{"compound": "fluorite-type HgF₂", "system": "external pressure of 1.5 GPa", "method": "PBE0@PBE", "theoretical lowest direct band-gap energy E_dir [eV]": 3.753}
{"compound": "WTe₂", "space_group": "Pmn2₁", "method": "r2SCAN+rVV10", "width of the spectral range with hyperbolic behavior [eV]": 0.00, "C*": 4, "lightness in CIE L*a*b* colour space": 68, "CIELAB a*": 1, "CIELAB b*": -4, "solar absorptance αs (flat surface) [%]": 61}
{"compound": "InGa₃SeS₃", "space_group": "R3m", "method": "r2SCAN+rVV10", "volume per atom [A^3/atom]": 23.5}
{"compound": "Zn₃CdSe₄", "space_group": "P4̄3m", "method": "DFT (PBE)", "mixing enthalpy with respect to F4̄3m ZnSe and F4̄3m CdSe [meV atom⁻¹]": 11.86}